First-principles data

## SrTi(BO3)2 (space group #148)
r²SCAN results
r2SCAN gap without the coupling: 3.48 eV

## Ba3CaSb2O9 (space group P-3m1)
r²SCAN results
r2SCAN gap without the coupling: 1.86 eV

## NaCa2AcO4 (space group I4/mmm)
r²SCAN results
r2SCAN gap without the coupling: 3.37 eV

## MgHgPtO4 (space group Imma)
r²SCAN results
r2SCAN gap without the coupling: 1.19 eV

## half-Heusler lithium zinc arsenide
r²SCAN results
r2SCAN gap without the coupling: 1.22 eV
lab value: band gap = 1.51 eV

## CsPH (space group #1)
r²SCAN results
r2SCAN gap without the coupling: 2.21 eV

## NaTlPtO4 (space group #74)
r²SCAN results
r2SCAN gap without the coupling: 1.39 eV

## ThZrN2Te (space group P21/m)
r²SCAN results
r2SCAN gap without the coupling: 1.45 eV